{"formula": "In3NP2", "sg": "P3m1, #156", "xc": "PET-OMat-S (machine-learned potential)", "conventional cell volume (6 atoms) [Å³]": 136.9}